Computed values

intermetallic LaNiRu (space group Imma) was studied in r²SCAN, where its unscreened Drude plasma energy equals 3.69 eV, its minimum unscreened ħω_p over polarizations equals 2.39 eV, its first (lowest) plasmon energy equals 11.00 eV, its plasmonic quality factor −ε_1/ε_2 at 633 nm equals 0.03, its total solar absorptance of an opaque surface equals 39 % and its luminous transmittance T_lum for a 10 nm thin film equals 18 %.